DFT results

Compound; Symmetry; Functional; Total spin moment per formula unit [μB]
RbLaSe4; P4/nbm, tetragonal; DFT-PBE; 0.00
CuGa2PN4; I-4, tetragonal; r2SCANh; 0.00